MoNi3 [Pmmn] by DFT-PBE => cell volume 95.12 Å³, number of atoms in the cell 8
tetragonal Cd1 Pb4 S3 Se2 [#107] by DFT-PBEsol => cell volume 513.1 Å³, number of formula units Z 2
NaScSn2O6 [P4/mmm] by DFT-r2SCAN => cell volume (Z = 1) 125.9 Å³
tetragonal Ge1 In2 S4 [#119] by PET-OMat-S (machine-learned potential) => cell volume 312.1 Å³, number of atoms in the cell 14
orthorhombic zinc tin nitride [#33] by HSEsol => cell volume (Z = 4) 210.1 Å³
trigonal I1 Mg1 P1 Zn1 [#156] by PBE+D3 => cell volume 113.6 Å³, number of atoms in the cell 4, volume per atom 28.39 Å³
tetragonal YSeF (yttrium selenide fluoride) [#129] by DFT-r2SCAN => cell volume 106.2 Å³, number of formula units Z 2, volume per atom 17.71 Å³
monoclinic Ge1 O3 Sn2 [#15] by DFT-PBEsol => cell volume (Z = 4) 370.0 Å³
monoclinic Ag5 Ga5 S4 Te6 [#3] by r2SCAN+rVV10 => cell volume (20 atoms) 524.2 Å³, volume per atom 26.21 Å³
triclinic C1 Ca10 O27 P6 [#1] by DFT-r2SCAN => cell volume (44 atoms) 542.5 Å³
rhombohedral Al3 Ga1 Nb2 [#166] by DFT-PBEsol => cell volume (hexagonal axes) 277.6 Å³, number of atoms in the cell 18
GdCuSi [P-6m2] by DFT-r2SCAN => cell volume (3 atoms) 57.72 Å³
cubic Ni27 Si26 V1 [#221] by DFT-r2SCAN => cell volume 594.0 Å³, number of formula units Z 1
rhombohedral Cd1 In2 O6 Si1 [#146] by DFT-PBEsol => cell volume (hexagonal axes) 343.3 Å³, number of formula units Z 3
EuGe [P21/c] by DFT-PBE => cell volume 417.0 Å³, number of formula units Z 8
tetragonal GaAs (gallium monoarsenide) [#136] by DFT-HSE06 => cell volume (8 atoms) 193.8 Å³
monoclinic Cs2 Pt1 Te2 [#12] by BLYP => cell volume (Z = 2) 426.4 Å³, volume per atom 42.64 Å³
Si4Ge3Sn [Pm] by HISS+SOC => cell volume (8 atoms) 178.9 Å³
Mg2PdO4 [Cmmm] by DFT-r2SCAN => cell volume (14 atoms) 150.9 Å³, volume per atom 10.78 Å³
rhombohedral Al3 In2 N5 [#160] by DFT-r2SCAN => cell volume (hexagonal axes) 371.9 Å³, number of atoms in the cell 30
cubic La3 Mg1 [#221] by MACE-MPA-0 (machine-learned potential) => cell volume 136.0 Å³, number of formula units Z 1
trigonal Br1 Sb1 Te1 [#156] by DFT (LDA) => cell volume (Z = 1) 93.95 Å³
trigonal S3 Se1 Sn1 V1 [#156] by r2SCAN+rVV10 => cell volume (Z = 1) 127.1 Å³
Sc3PtO [Pm-3m] by DFT-PBE => cell volume 81.35 Å³, number of formula units Z 1, volume per atom 16.27 Å³